{"formula": "Ba₃AlP₃", "sg": "#62", "xc": "r2SCAN+rVV10 shifted to the HSE06 gap", "refractive index for 589 nm light polarised parallel to the a-axis": 3.32, "refractive index at 589 nm for light polarized along b": 3.50, "RI at 589 nm (along c)": 3.42}
{"formula": "Na3GaAs2", "sg": "Ibam", "xc": "DFT (r2SCAN)", "r2SCAN-calculated gap in the absence of spin-orbit effects [eV]": 1.23}
{"formula": "PdZn7", "sg": "Fm-3m", "xc": "TPSS", "ΔEf [eV/atom]": -0.17}
{"formula": "Mg₅ZnTe₆", "sg": "#162", "case": "[0001] axis strained uniaxially by +1%", "xc": "SG4", "lowest zone-center optical phonon frequency (negative if imaginary) [cm⁻¹]": 53.27}
{"formula": "Ta₄Nb₃", "sg": "#191", "case": "-3.6% biaxial strain in (0001), no Poisson relaxation", "xc": "hybrid DFT (HSE06)", "DOS near EF (about ±0.2 eV) [states/eV per atom]": 0.657, "ΔE vs. the undeformed cell [meV/atom]": 67.07, "mean in-plane stress σ∥ (positive = tensile) [GPa]": -17.91}
{"formula": "Ge4SeS3", "sg": "P-1", "case": "Se vacancy, in the growth that favours it most", "xc": "r2SCAN+rVV10 with HSE06 band edges", "remark": "further charges may be stable", "formation energy with the Fermi level at midgap [eV]": 1.75}
{"formula": "Pd₁₃Te₃", "sg": "#227", "case": "P_Te center (site 1 of 2), sublattice concentration 1/6", "xc": "DFT (PBEsol)", "substitution energy [eV]": -0.86}
{"formula": "Cs₄Ca₂Te₃S", "sg": "#8", "case": "under +3% shear between [001] and [010]", "xc": "DFT (r2SCAN)", "lowest zone-center optical phonon frequency (negative if imaginary) [cm⁻¹]": 22.07, "direction-averaged optical dielectric constant": 3.576, "orientationally averaged refractive index in the long-wavelength limit": 1.891}
{"formula": "Ca₃MgO₄", "sg": "#65", "case": "V_Mg center, optimal growth conditions for forming the defect", "xc": "r2SCAN with HSE06 band edges", "formation energy with the Fermi level at midgap [eV]": -0.32}
{"formula": "TaNb₂Mo₂W₆", "sg": "#8", "case": "-3% isotropic strain within the (100) plane", "xc": "DFT (PBEsol)", "DOS near EF (about ±0.4 eV) [states/eV per atom]": 0.444, "ΔE vs. the undeformed cell [meV/atom]": 46.15, "mean in-plane stress σ∥ (positive = tensile) [GPa]": -15.99}
{"formula": "Y₆SnSi₂Te₃", "sg": "#12", "xc": "r2SCAN+rVV10", "Vzz(Sn) [×10²¹ V/m²]": 3.80, "quadrupole asymmetry parameter for tin": 0.34, "Vzz(Si) [×10²¹ V/m²]": 0.21, "quadrupole asymmetry parameter for silicon": 0.25}
{"formula": "InGaN₂(100) [Pmc2₁] [wurtzite (11-20)]/Zn₂SnO₄(101) [Imma] [spinel (111)] junction", "xc": "r2SCAN+rVV10 with HSE06 band edges", "valence band offset (film relative to the substrate) [eV]": 1.76, "conduction band offset (film relative to the substrate) [eV]": 0.537}
{"formula": "FeTc₂F₈", "sg": "#2", "xc": "r2SCAN+U", "V/N [Å3/atom]": 13.6}
{"formula": "Ba₂SrO₃", "sg": "#71", "case": "La_Sr center, optimal growth conditions for forming the defect", "xc": "r2SCAN with HSE06 band edges", "remark": "further charges may be stable", "formation energy at the VBM for charge state +1 [eV]": -3.48, "formation energy at the VBM for charge state 0 [eV]": 0.06}
{"formula": "Ga₄Al₂O₉", "sg": "#165", "xc": "DFT (r2SCAN)", "bulk modulus B [GPa]": 242}
{"formula": "LiTlOsBr6", "sg": "P-31c", "xc": "r2SCAN+rVV10", "V/N [Å3/atom]": 29.9}